Task: estimate the r2SCAN+rVV10 shifted to the HSE06 gap result for K2AuBi (Cmcm).
Answer: theoretical onset above band gap 0.35 eV, onset of direct absorption at 10 per μm 2.10 eV, direct absorption at 589 nm 11 per μm and efficiency of an ideal solar cell 0.5 μm thick by direct absorption 21.9 %

Task: estimate the r2SCAN+rVV10 shifted to the HSE06 gap result for Sr<sub>6</sub>Bi<sub>3</sub>As (P2<sub>1</sub>/c, No. 14).
Answer: theoretical onset above band gap 0.20 eV, onset of direct absorption at 10 per μm 1.80 eV, direct absorption at 589 nm 22 per μm and efficiency of an ideal solar cell 0.5 μm thick by direct absorption 23.2 %

Task: estimate the r2SCAN shifted to the HSE06 gap result for SrCa2NpN4 (Imma).
Answer: theoretical onset above band gap 0.47 eV, onset of direct absorption at 10 per μm 3.01 eV, direct absorption at 589 nm 0.00 per μm and efficiency of an ideal solar cell 0.5 μm thick by direct absorption 10.4 %

Task: estimate the r2SCAN shifted to the HSE06 gap result for CaZnAs (C2/m, No. 12).
Answer: theoretical onset above band gap 0.64 eV, onset of direct absorption at 10 per μm 2.06 eV, direct absorption at 589 nm 12 per μm and efficiency of an ideal solar cell 0.5 μm thick by direct absorption 14.9 %